Fe3Ni2 (P4/mmm) was studied in r2SCAN meta-GGA (remark: has imaginary modes; without LO-TO splitting), where its highest Γ-point phonon frequency equals 304 1/cm.

LiAgAl2Se4 (I-42m) (+3.6% shear strain between [110] and [001]) was studied in DFT (PBEsol) (remark: without LO-TO splitting), where its highest Γ-point phonon frequency equals 406 1/cm.

BaSrMgBi2 (Cmc21) was studied in r2SCAN+rVV10 (remark: without LO-TO splitting), where its highest Γ-point phonon frequency equals 230 1/cm.

Within r2SCAN meta-GGA, Ca2MnN3 (P-1) (remark: without LO-TO splitting) is found to have a highest Γ-point phonon frequency of 870 1/cm.